## monoclinic HfS₃(001)/orthorhombic K₂SO₄(010) interface
r2SCAN+rVV10 with HSE06 band edges results
hole barrier from the film into the substrate: 0.91 eV
electron barrier from the substrate into the film: -4.74 eV

## monoclinic MgSn₅ intermetallic (C2/m)
DFT (r2SCAN) results
d_NN(Mg–Sn): 3.18 angstrom
Sn–Sn nearest-neighbor distance: 3.24 angstrom

## tetradymite-type Sb₂Te₂Se
r2SCAN+D4 results
exfoliation energy normalised by in-plane area: 16.3 meV/Å²

## rhombohedral potassium scandium iron oxide KSc₂FeO₆ (R-3)
PBEsol+DMFT results
maximum dynamically screened moment of a d shell in the paramagnetic state: 2.868 μ_B
largest instantaneous d-electron local moment: 3.130 μ_B

## orthorhombic lanthanum manganese indium telluride LaMnInTe₃ (Cmcm)
r2SCAN+rVV10 results
mean La Bader volume: 23.3 Å3
mean Mn Bader volume: 16.1 Å3
mean In Bader volume: 31.0 Å3
mean Te Bader volume: 44.5 Å3

## rhombohedral protactinium neptunium oxide Pa₂NpO₇ (R-3m)
DFT (r2SCAN) results
protactinium 6d occupation number per atom: 1.5
Pa 6d-band center vs. VBM (occupied states): -4.48 eV
protactinium 5f occupation number per atom: 1.4
Pa 5f-band center vs. VBM (occupied states): -2.97 eV
neptunium 6d occupation number per atom: 1.3
Np 6d-band center vs. VBM (occupied states): -4.64 eV

## monoclinic GaSi₃C₃N (Pm)
DFT (r2SCAN) results
mean Ga on-site force constant: 281 N/m
mean Si on-site force constant: 430 N/m
mean C on-site force constant: 396 N/m
mean N on-site force constant: 352 N/m

## monoclinic scandium tungsten nitride ScWN₃ (P2₁/m), substitutional Dy on the Sc site, in equilibrium with the competing phases the host would decompose into
r2SCAN with HSE06 band edges results
E_f(q = +1, E_F = E_VBM): 0.21 eV
E_f(q = 0, E_F = E_VBM): 0.25 eV

## Zn5GaAl6 (C2/m)
DFT (r2SCAN) results
Zn 3d contribution to N(E_F) in states per eV per Zn atom: 0.013
Ga 4s contribution to N(E_F) in states per eV per Ga atom: 0.11
Ga 4p contribution to N(E_F) in states per eV per Ga atom: 0.36
Al 3p contribution to N(E_F) in states per eV per Al atom: 0.24

## amorphous silicon barium zirconium oxynitride (Ba/(Si+Ba+Zr) = 0.23, Zr/(Si+Ba+Zr) = 0.23, N/(N+O) = 0.4)
DFT (r2SCAN) results
remark: a learned potential made the glass
static k value: 12.762

## tetragonal cesium mercury aluminum bromide Cs₂HgAlBr₅ (I4mm)
r2SCAN+rVV10 results
density of states effective mass for electrons: 1.2 m_e
effective density of states for electrons at room temperature: 3.1e+19 cm^-3
energy of the next conduction band above the lowest one: 1.25 eV
hole mass: 1.7 m_e
effective hole mass for density of states calculations: 6.2 m_e
N_v at room temperature: 3.8e+20 cm^-3

## Ba2CaGeTe4 (P2/m)
DFT (r2SCAN) results
frequency of the lowest Γ-point optical mode (negative values denote imaginary frequencies): -61.64 1/cm
average ε_∞: 7.961
orientationally averaged refractive index in the long-wavelength limit: 2.821

## BaPbS2 (C2/c)
r2SCAN+rVV10 results
mean atomic volume: 30.1 Å³/atom

## GaGeSe (R-3m)
r2SCAN + SOC results
remark: The undoped crystal's own electrons and holes change the coefficient by 10 μV/K or more up to 10¹⁸ per cm³ at 900 K, and the second set's often at heavier doping and lower temperature too. Those values hang on the gap, and on giving electrons and holes the same relaxation time. r2SCAN usually makes a gap too narrow. HSE06 gives these bands a gap of 0.98 eV
intrinsic thermopower at 600 K with a scattering rate proportional to the density of states: -534 uV/K
intrinsic thermopower at 900 K with a scattering rate proportional to the density of states: -360 uV/K

## rhombohedral In₆TeO₁₂ (R-3)
DFT (r2SCAN) results
in-plane (ab) hole effective mass: 9.3 m_e
m_h* along c: 8.0 m_e

## trigonal iron platinum selenide FePtSe (P-3m1)
DFT-LDA results
total magnetic moment per atom: 0.82 μB per atom

## tetragonal Ba₂Ag₄AuZn₃ intermetallic (P-4m2)
DFT (r2SCAN) results
ρλ product along the least favorable axis: 20.8 ×10⁻¹⁶ Ω m²

## cubic carbon (C) (Fd-3m), complex of a substitutional B dopant and a C self-interstitial
hybrid DFT (HSE06) results
(+1/0) defect level above the top of the valence band: 1.20 eV
(+1/0) defect level below the bottom of the conduction band: 4.11 eV
(0/−1) defect level above the top of the valence band: 2.39 eV
(0/−1) defect level below the bottom of the conduction band: 2.92 eV
(−1/−2) defect level above the top of the valence band: 5.08 eV
(−1/−2) defect level below the bottom of the conduction band: 0.23 eV

## TiWB (Cmcm), (111) surface
DFT (r2SCAN) results
work function φ: 4.65 eV

## monoclinic rubidium yttrium scandium telluride Rb₂YScTe₄ (P2/m), vacancy on the Te sublattice, defect on 2n (0.28, 0.5, 0.31), at its most favourable allowed chemical potentials
r2SCAN+rVV10 with HSE06 band edges results
remark: further charges may be stable
E_form (E_F at midgap): 0.69 eV

## triclinic C₁₁H₁₂O₆ (P-1)
r2SCAN+rVV10 results
single-crystal elastic constant C45: -4.1 GPa
single-crystal elastic constant C46: -2.3 GPa
single-crystal elastic constant C56: 3.9 GPa

## corundum (alumina), complex of substitutional N on the O site and H at an interstitial site
DFT (r2SCAN) results
remark: N_O–H_i(+4) may not be converged; the host may rearrange around N_O–H_i(+4)
(+4/+2) defect level above the top of the valence band: -0.28 eV

## monoclinic BaAs₂O₆ (C2/c), (010)-oriented surface, outermost layer 2 O, subsurface As, from the bulk band edges
hybrid DFT (HSE06) results
surface EA: 4.12 eV

## rhombohedral SrAgAuZn intermetallic (R3m)
DFT (r2SCAN) results
ε_2 at 3 eV excluding the intraband (Drude) term: 3.2
ε_2 at 5 eV excluding the intraband (Drude) term: 3.9